## Co$_3$CrHf$_2$ (R-3m, no. 166)
r2SCAN results
Hf 5d PDOS at E$_F$ (states/eV/Hf atom): 0.61
Cr 3d PDOS at E$_F$ (states/eV/Cr atom): 1.01
Co 3d PDOS at E$_F$ (states/eV/Co atom): 0.67